DFT results

r²SCAN+rVV10 predicts that monoclinic MnHfSe4 (P2/m) has an energy above hull (E_hull) of 55 meV per atom, an atomisation energy per atom of 4.55 eV per atom, an electronic density of states at the Fermi level N(E_F) of 0.04 per eV per atom, an unenhanced Sommerfeld coefficient γ of 0.60 mJ/(mol K²), a density of 6.54 g/cm³ and a formation energy per atom including spin-orbit coupling of -1.060 eV per atom.
r2SCAN gives hexagonal CaCo6P4 (P-6m2) an energy above hull (E_hull) of 35 meV per atom, an atomisation energy per atom of 4.60 eV per atom, an electronic density of states at the Fermi level N(E_F) of 0.39 per eV per atom, an unenhanced Sommerfeld coefficient γ of 10.0 mJ/(mol K²) and a density of 6.72 g/cm³.
r2SCAN gives tetragonal Ca2RuRhSi2 (P-4m2) an energy above hull (E_hull) of 0.0 meV per atom, an atomisation energy per atom of 5.03 eV per atom, an electronic density of states at the Fermi level N(E_F) of 0.47 per eV per atom, an unenhanced Sommerfeld coefficient γ of 6.60 mJ/(mol K²) and a density of 4.77 g/cm³.
r2SCAN gives Hf10C9 (C2/c) an energy above hull (E_hull) of 0.0 meV per atom, an atomisation energy per atom of 8.01 eV per atom, an electronic density of states at the Fermi level N(E_F) of 0.20 per eV per atom, an unenhanced Sommerfeld coefficient γ of 8.9 mJ/(mol K²), a density of 12.57 g/cm³ and a formation energy per atom including spin-orbit coupling of -1.060 eV per atom.
r2SCAN predicts that Nb6WFe (I4/mmm) has an energy above hull (E_hull) of 56 meV per atom, an atomisation energy per atom of 6.37 eV per atom, an electronic density of states at the Fermi level N(E_F) of 0.75 per eV per atom, an unenhanced Sommerfeld coefficient γ of 14.08 mJ/(mol K²), a density of 9.76 g/cm³ and a formation energy per atom including spin-orbit coupling of 0.038 eV per atom.
r2SCAN predicts that tetragonal TaRh3Al2 (P4/mmm) has an energy above hull (E_hull) of 0.0 meV per atom, an atomisation energy per atom of 6.22 eV per atom, an electronic density of states at the Fermi level N(E_F) of 0.29 per eV per atom, an unenhanced Sommerfeld coefficient γ of 4.14 mJ/(mol K²), a density of 10.76 g/cm³ and a formation energy per atom including spin-orbit coupling of -0.969 eV per atom.
r2SCAN predicts that tetragonal ZnInGa (P4/nmm) has an energy above hull (E_hull) of 73 meV per atom, an atomisation energy per atom of 2.17 eV per atom, an electronic density of states at the Fermi level N(E_F) of 0.34 per eV per atom, an unenhanced Sommerfeld coefficient γ of 2.40 mJ/(mol K²) and a density of 7.08 g/cm³.
r2SCAN gives rhombohedral ordered Ta0.5Nb0.5C (R-3m) an energy above hull (E_hull) of 18 meV per atom, an atomisation energy per atom of 8.07 eV per atom, an electronic density of states at the Fermi level N(E_F) of 0.33 per eV per atom, an unenhanced Sommerfeld coefficient γ of 1.56 mJ/(mol K²), a density of 11.06 g/cm³ and a formation energy per atom including spin-orbit coupling of -0.664 eV per atom.
r2SCAN gives Cr2Pd6Cu (Fmmm) an energy above hull (E_hull) of 10 meV per atom, an atomisation energy per atom of 4.08 eV per atom, an electronic density of states at the Fermi level N(E_F) of 0.76 per eV per atom, an unenhanced Sommerfeld coefficient γ of 16.11 mJ/(mol K²) and a density of 10.38 g/cm³.
r2SCAN gives rhombohedral MgAu4Zn2Sn (R-3m) an energy above hull (E_hull) of 84 meV per atom, an atomisation energy per atom of 2.93 eV per atom, an electronic density of states at the Fermi level N(E_F) of 0.30 per eV per atom, an unenhanced Sommerfeld coefficient γ of 5.76 mJ/(mol K²), a density of 12.18 g/cm³ and a formation energy per atom including spin-orbit coupling of -0.232 eV per atom.
r2SCAN gives hexagonal Mg3Pt3Al2 (P63/mcm) an energy above hull (E_hull) of 74 meV per atom, an atomisation energy per atom of 4.52 eV per atom, an electronic density of states at the Fermi level N(E_F) of 0.30 per eV per atom, an unenhanced Sommerfeld coefficient γ of 5.68 mJ/(mol K²), a density of 8.96 g/cm³ and a formation energy per atom including spin-orbit coupling of -0.824 eV per atom.
r²SCAN+rVV10 predicts that monoclinic Rb3ScPa2Te6 (C2/m) has an energy above hull (E_hull) of 26 meV per atom, an atomisation energy per atom of 4.19 eV per atom, an electronic density of states at the Fermi level N(E_F) of 0.57 per eV per atom, an unenhanced Sommerfeld coefficient γ of 16.1 mJ/(mol K²), a density of 5.89 g/cm³ and a formation energy per atom including spin-orbit coupling of -1.227 eV per atom.
r2SCAN gives orthorhombic BaCu2Si2 (Cmcm) an energy above hull (E_hull) of 63 meV per atom, an atomisation energy per atom of 4.12 eV per atom, an electronic density of states at the Fermi level N(E_F) of 0.40 per eV per atom, an unenhanced Sommerfeld coefficient γ of 4.70 mJ/(mol K²) and a density of 5.13 g/cm³.
r2SCAN predicts that Pd4Cu3Ga2 (P-3m1) has an energy above hull (E_hull) of 25 meV per atom, an atomisation energy per atom of 4.17 eV per atom, an electronic density of states at the Fermi level N(E_F) of 0.19 per eV per atom, an unenhanced Sommerfeld coefficient γ of 4.14 mJ/(mol K²) and a density of 10.34 g/cm³.
r2SCAN predicts that hexagonal ScFe3B2 (P6/mmm) has an energy above hull (E_hull) of 158 meV per atom, an atomisation energy per atom of 5.36 eV per atom, an electronic density of states at the Fermi level N(E_F) of 0.41 per eV per atom, an unenhanced Sommerfeld coefficient γ of 5.76 mJ/(mol K²) and a density of 6.06 g/cm³.
r2SCAN gives monoclinic Ba5Pd2Zn5 (C2/m) an energy above hull (E_hull) of 57 meV per atom, an atomisation energy per atom of 2.47 eV per atom, an electronic density of states at the Fermi level N(E_F) of 0.69 per eV per atom, an unenhanced Sommerfeld coefficient γ of 19.4 mJ/(mol K²) and a density of 5.38 g/cm³.